DFT results

Compound & Space group & Method & Result \\
\hline
Sr5O(PO4)3 & P63/m & r²SCAN & electron effective mass along [001] 7.2 m_0 \\
monoclinic CsOH·3H₂O & P2₁/c, #14 & r²SCAN+rVV10 & effective electron mass at 9° to the ab-plane normal 0.44 m_0; electron effective mass perpendicular to that direction 0.48 m_0 \\